Computed values

## Ga2PtSiSr [Imm2]
r2SCAN meta-GGA results
interband ε2 (3 eV): 14
interband ε2 (5 eV): 5.9

## LaScO3 [I4/mcm]
r2SCAN meta-GGA results
energy above hull: 49 meV/atom
cohesive energy: 7.08 eV/atom
density: 5.84 g/cm³
lab value: LaScO3 (perovskite, Pnma): density 5.786 g/cm³ (from unit-cell volume)

## EuO16P4Y3 [Cm]
r²SCAN shifted to the HSE06 gap results
onset of direct absorption at 1 per μm: 3.56 eV
theoretical onset above band gap: 0.00 eV
onset of direct absorption at 10 per μm: 9.52 eV
direct absorption at 589 nm: 0.00 per μm
efficiency of an ideal solar cell 0.5 μm thick by direct absorption: 0.9 %

## SSeTe2Zr2 [Imm2]
MACE-MPA-0 (machine-learned potential) results
formation energy: -1.01 eV/atom

## BaHfN2 (001) on InGaAs2 (001) [zincblende (100)]
r²SCAN+rVV10 with HSE06 band edges results
valence offset (film less substrate): -0.767 eV
conduction offset (film less substrate): 0.817 eV

## Ir2Si4Y3 [C2/m]
r2SCAN meta-GGA results
states at Fermi level with spin-orbit coupling: 0.55 per eV per atom
cohesive energy with spin-orbit coupling: 5.85 eV/atom

## MnPd6Zn5 [Cmmm]
r2SCAN meta-GGA results
field gradient Vzz (Mn): -1.51 ×10²¹ V/m²
field gradient's asymmetry (Mn): 0.00
quadrupole coupling size (Mn): 12.0 MHz
highest NQR line (Mn): 3.61 MHz

## anti-ThCr2Si2-type BiGd2O2, neutral oxygen vacancy (V_O), oxygen-rich environment
r2SCAN meta-GGA results
unrelaxed formation energy: 6.43 eV
change of net moment: 0.0 μB

## GaGe2Sc2 [P4/mbm]
r2SCAN meta-GGA results
interband ε2 (3 eV): 20
interband ε2 (5 eV): 10

## HfSnS2Te2 [P3m1], As substituting for Te (site 4 of 4), 1 in 12
HSE06+D3(BJ) results
remark: doubtful: it includes the strain energy of another functional's geometry
substitution energy: 0.92 eV

## rhombohedral sulfur [R-3]
evGW0@r²SCAN results
theoretical smallest direct gap: 4.469 eV

## hafnium trisulfide [Cmcm], chlorine replacing sulfur (Cl_S), growth environment most conducive to this defect, lattice site 4c (0, 0.72, 0.25)
r²SCAN+rVV10 with HSE06 band edges results
formation energy with Fermi level at valence band top (charge +1): -0.10 eV
formation energy with Fermi level at valence band top (charge 0): 1.52 eV
formation energy with Fermi level at valence band top (charge -1): 2.52 eV
formation energy with Fermi level at valence band top (charge -2): 4.58 eV
formation energy with Fermi level at valence band top (charge -3): 6.00 eV

## Be4CsSb3 [P4/mmm]
GGA-PBEsol results
volume: 22.7 Å³/atom

## Ag4Sc3Zn4 [Immm]
r2SCAN meta-GGA results
permittivity at 633 nm (ε1): -9.0
permittivity at 633 nm (ε2): 11

## AuBi4NiSn2 [C2/m]
r²SCAN+rVV10 results
formation energy: -0.08 eV/atom

## BLiNa2O3 [C2]
r2SCAN meta-GGA results
electron density of states mass: 0.53 m_e
effective density of conduction states at 300 K: 9.7e+18 per cm³
distance to the next conduction band: 2.89 eV
hole mass: 9.7 m_e
hole density of states mass: 11 m_e
effective density of valence states at 300 K: 8.6e+20 per cm³